{"formula": "zinc-blende AlAs", "sg": "F-43m", "xc": "DFT (LDA)", "unit cell volume (8 atoms) [Å³]": 179.0}
{"formula": "GaAl5Ti8", "sg": "No. 71", "xc": "DFT-r2SCAN", "unit cell volume [Å³]": 449.3, "number of formula units Z": 2, "volume per atom [Å³]": 16.05}
{"formula": "Ta2LaNaO7", "sg": "No. 74", "xc": "DFT-PBEsol", "unit cell volume (Z = 4) [Å³]": 582.1, "volume per atom [Å³]": 13.23}
{"formula": "BaY", "sg": "Pmmn", "xc": "DFT-PBEsol", "unit cell volume [Å³]": 155.7, "number of atoms in the cell": 4}
{"formula": "Sc4PS3", "sg": "Pm-3m", "xc": "PET-OMAD-S (machine-learned potential)", "unit cell volume (8 atoms) [Å³]": 138.4, "volume per atom [Å³]": 17.30}
{"formula": "WSi2", "sg": "No. 225", "xc": "DFT-r2SCAN", "unit cell volume (12 atoms) [Å³]": 200.5}
{"formula": "Fe6TaZr2", "sg": "No. 164", "xc": "DFT-r2SCAN", "unit cell volume (18 atoms) [Å³]": 259.0}
{"formula": "Ga5NbTi6", "sg": "No. 71", "xc": "DFT-r2SCAN", "unit cell volume [Å³]": 380.6, "number of atoms in the cell": 24}